{"formula": "Li4H3O3Cl", "sg": "P21/m", "xc": "PBE", "D_calc [g/cm^3]": 1.511, "average nearest-neighbour interatomic distance [Å]": 1.460, "length of lattice vector a [Å]": 5.409, "b [Å]": 7.436, "c lattice constant [Å]": 6.262, "β (conventional cell) [deg]": 94.27}
{"formula": "TiNiAs", "sg": "P4/nmm, No. 129", "xc": "r2SCAN", "D_calc [g/cm^3]": 7.29, "decomposition energy (negative if stable) [meV per atom]": 37, "cohesive energy (E_coh) [eV per atom]": 4.86, "DOS at EF [per eV per atom]": 0.81}
{"formula": "Mn4Fe4Co7Si5", "sg": "R3m, No. 160", "xc": "r2SCAN", "D_calc [g/cm^3]": 7.56, "decomposition energy (negative if stable) [meV per atom]": 26, "cohesive energy (E_coh) [eV per atom]": 4.79, "DOS at EF [per eV per atom]": 0.38}
{"formula": "Gd6MgSb2", "sg": "P-62m, No. 189", "xc": "PBE", "D_calc [g/cm^3]": 7.41, "decomposition energy (negative if stable) [meV per atom]": 47, "cohesive energy (E_coh) [eV per atom]": 3.77, "DOS at EF [per eV per atom]": 0.78}
{"formula": "Cd2MnUO6", "sg": "C2/c, No. 15", "xc": "r2SCAN+U", "D_calc [g/cm^3]": 7.17, "decomposition energy (negative if stable) [meV per atom]": 27}
{"formula": "RuSiI", "sg": "P4/nmm", "xc": "optB86b-vdW", "D_calc [g/cm^3]": 5.23, "decomposition energy (negative if stable) [meV per atom]": 426, "DOS at EF [per eV per atom]": 0.91}
{"formula": "Ac2NiCrO6", "sg": "C2/m", "xc": "r2SCAN+U", "D_calc [g/cm^3]": 8.95, "decomposition energy (negative if stable) [meV per atom]": -19}
{"formula": "La2Fe2O3S2", "sg": "I4/mmm", "xc": "r2SCAN", "D_calc [g/cm^3]": 5.70, "decomposition energy (negative if stable) [meV per atom]": 35, "cohesive energy (E_coh) [eV per atom]": 5.85}